First-principles data

Crystal; Space group; Case; Theory; Result
O; #139; under a pressure of 4 GPa, starting symmetry I4/mmm; r2SCAN-L; "near-Fermi-level density of states (DOS, window half-width ≈ 0.2 eV) 0.379 states/eV per atom; mean magnitude of the group velocity on the Fermi surface 5.640 10⁵ m/s"
LaCuO3; #167; ε_biax = +1% in the (0001) plane, all other strains zero; DFT-PBEsol; "near-Fermi-level density of states (DOS, window half-width ≈ 0.2 eV) 0.277 states/eV per atom; strain-induced change in total energy 2.109 meV/atom"